Calculations on La5YTe6 (C2/m) with r2SCAN+rVV10 yield a bulk modulus K of 62 GPa.
With r2SCAN, we obtain for ScRh₃Si₇(101̄1) (#167) (Si-terminated, with RhSi and Sc beneath) a work function φ of 4.38 eV.
Calculations on Pd₄Ag₂Au₃ (#12) with r2SCAN yield a C46 of -0.3 GPa.
Calculations on Y₇Cu₂Te₂ (#44) with r2SCAN yield a C11 of 100 GPa, a C12 of 43.9 GPa, a C13 of 37.2 GPa, a C22 of 106 GPa, a C23 of 41.6 GPa and a C33 of 91.1 GPa.
With r2SCAN, we obtain for Ba₂Pd₂Pt (#71) (remark: metallic, and in good metals electrons carry most of the heat) a ratio of bulk modulus to shear modulus of 3.07, a longitudinal speed of sound of 3.20 km s⁻¹, a transverse sound velocity of 1.53 km s⁻¹, a mean acoustic wave velocity of 1.72 km s⁻¹, a Debye characteristic temperature of 174 K and a minimum phonon thermal conductivity of 0.40 W/(m K).
In experiments on UO2Cl2(H2O) (phase not stated), the refractive index is 1.672 (at 589 nm, least principal value). Calculations on UO₂Cl₂·H₂O (#11) with r2SCAN shifted to the HSE06 gap + SOC yield a refractive index in the long-wavelength limit of 1.76, an optical permittivity ε_opt of 3.10, a 589 nm refractive index of 1.79, an optical anisotropy Δn in the long-wavelength limit of 0.083, a birefringence at 589 nm of 0.098 and a ν_d of 28.
With PBEsol, we obtain for Ge₃Si₂C (#156) an elastic stiffness constant C33 of 219.4 GPa, an elastic stiffness constant C44 of 55.37 GPa, a Poisson's ratio ν_H in the Hill approximation of 0.241, an estimated Vickers hardness (empirical correlation) of 8.724 GPa, a v_L (polycrystal) of 6.221 km s⁻¹ and a speed of sound (shear waves, polycrystal) of 3.633 km s⁻¹.
With r2SCAN, we obtain for MgPd₂As (#62) a volume-normalised absorption cross-section of a small spherical particle in water over 400–700 nm of 17 μm²/μm³ and a volume-normalised absorption cross-section of a small spherical particle in water over 700–1350 nm of 7.2 μm²/μm³.
With r2SCAN, we obtain for BaRuPb₂O₆ (#148) an atomic volume of 15.9 Å³ per atom.
With r2SCAN, we obtain for LiTiO₂ (#74) a total magnetic moment per atom of 0.00 μB per atom.
With r2SCAN, we obtain for Ca₂Pt₂Cu (#71) a Ca-site V_zz of -2.62 ×10²¹ V/m², a Ca quadrupolar asymmetry parameter η_Q of 0.88, a magnitude of e²qQ/h at the Ca site of 2.59 MHz, a highest Ca NQR frequency of 0.508 MHz, a Cu-site V_zz of 5.72 ×10²¹ V/m² and a Cu quadrupolar asymmetry parameter η_Q of 0.56.
Calculations on Sc4Ta2Ga3C3 (C2/c) with r2SCAN yield a formation energy of -0.73 eV per atom.